{"compound": "MnNa3O4", "space_group": "Pmn21, No. 31", "method": "PBE", "M_tot [μB per formula unit]": 0.00}
{"compound": "Sr3CoVO7", "space_group": "Aea2", "method": "r²SCAN", "M_tot [μB per formula unit]": 0.00}
{"compound": "ZnNi2MoP3", "space_group": "P4/nmm, No. 129", "method": "r²SCAN+rVV10", "remark": "the magnetic order is undecided", "M_tot [μB per formula unit]": 0.00}
{"compound": "Fe4Ta3Ti", "space_group": "P4/mmm, No. 123", "method": "r²SCAN", "M_tot [μB per formula unit]": 3.02}
{"compound": "KMnCO3F", "space_group": "P-6c2, No. 188", "method": "r²SCAN+U", "M_tot [μB per formula unit]": 0.00}
{"compound": "Mn2ZnNa9O3F9", "space_group": "R3m, No. 160", "method": "r²SCAN+U", "M_tot [μB per formula unit]": 0.00}
{"compound": "Al5AuSi4", "space_group": "I4/mmm, No. 139", "method": "r²SCAN", "M_tot [μB per formula unit]": 0.00}
{"compound": "Au2CaSi2", "space_group": "I4/mmm, No. 139", "method": "r²SCAN+rVV10", "M_tot [μB per formula unit]": 0.00}
{"compound": "MnHg2MgTe4", "space_group": "P-4m2, No. 115", "method": "r²SCAN", "remark": "not the ground state", "M_tot [μB per formula unit]": 5.00}
{"compound": "FeRuBi2O6", "space_group": "P4/mmm, No. 123", "method": "LDA+U", "remark": "another spin order may be lower", "M_tot [μB per formula unit]": 5.67}
{"compound": "Ca8Ba4Rb3Si5As2", "space_group": "P4/mmm, No. 123", "method": "r²SCAN+rVV10", "M_tot [μB per formula unit]": 0.00}
{"compound": "Al2DyPBr6", "space_group": "Ccce, No. 68", "method": "r²SCAN+rVV10", "remark": "4f moments left out", "M_tot [μB per formula unit]": 0.00}
{"compound": "Na2NpBr6", "space_group": "P42/mnm", "method": "r²SCAN+U", "M_tot [μB per formula unit]": 0.00}
{"compound": "MoBi6O12", "space_group": "R-3, No. 148", "method": "r²SCAN", "M_tot [μB per formula unit]": 0.00}
{"compound": "CrBeSr2N4", "space_group": "Cmc21, No. 36", "method": "PBEsol", "M_tot [μB per formula unit]": 0.00}
{"compound": "calcium ferrite-type TiScNaO4", "method": "r²SCAN", "M_tot [μB per formula unit]": 0.00}
{"compound": "MnIn3Cl5", "space_group": "I4/mcm", "method": "r²SCAN+U+rVV10", "M_tot [μB per formula unit]": 0.00}
{"compound": "SnMnSr", "space_group": "P4/nmm, No. 129", "method": "GAM", "M_tot [μB per formula unit]": 0.00}
{"compound": "Al2Au6Mn", "space_group": "P-62m, No. 189", "method": "r²SCAN", "M_tot [μB per formula unit]": 0.00}
{"compound": "Ni5Mn2Sb", "space_group": "I4/mmm", "method": "HSE06", "M_tot [μB per formula unit]": 0.00}
{"compound": "Zn4Au2EuSrGe2", "space_group": "Amm2, No. 38", "method": "r²SCAN", "remark": "another spin order may be lower", "M_tot [μB per formula unit]": 6.94}
{"compound": "Gd6BSb2", "space_group": "P-62m", "method": "PBE", "M_tot [μB per formula unit]": 47.00}
{"compound": "CdMnAsI", "space_group": "P3m1, No. 156", "method": "LDA", "remark": "another spin order may be lower", "M_tot [μB per formula unit]": 4.23}
{"compound": "Zr3SiC2N2", "space_group": "P63mc", "method": "r²SCAN", "M_tot [μB per formula unit]": 0.00}
{"compound": "Sn4Fe4NbHf3", "space_group": "P-43m, No. 215", "method": "r²SCAN", "M_tot [μB per formula unit]": 6.97}
{"compound": "ScCuCaTe3", "space_group": "Cmcm, No. 63", "method": "r²SCAN+rVV10", "M_tot [μB per formula unit]": 0.00}
{"compound": "SnCoO4", "space_group": "P2/c, No. 13", "method": "r²SCAN+U+rVV10", "M_tot [μB per formula unit]": 0.00}
{"compound": "cubic NiO", "method": "LDA", "remark": "not the ground state", "M_tot [μB per formula unit]": 0.00}
{"compound": "Sn4BiPTe4", "space_group": "I4/m, No. 87", "method": "r²SCAN", "M_tot [μB per formula unit]": 0.00}
{"compound": "Al33Co14Ti12", "space_group": "P4/mmm, No. 123", "method": "r²SCAN", "M_tot [μB per formula unit]": 0.00}
{"compound": "AgZr2B3", "space_group": "P-3m1, No. 164", "method": "r²SCAN", "M_tot [μB per formula unit]": 0.00}
{"compound": "ZnAg3F6", "space_group": "P21/c, No. 14", "method": "r²SCAN", "M_tot [μB per formula unit]": 0.00}